Simulation summary

1. cubic RuAg₂ (space group Fm-3m): DFT-PBEsol (remark: another spin order may be lower) total magnetic moment 1.90 μB per formula unit
2. orthorhombic KTi₂F₇ (space group Cmmm): DFT (r2SCAN) (remark: another spin order may be lower) total magnetic moment 2.0 μB/formula unit
3. Hf3MnCo8 (space group R3m): DFT (r2SCAN) net moment per formula unit 13.40 μB
4. cubic CaS₂ (space group Pa-3): DFT (r2SCAN) total spin moment per formula unit 0.00 μB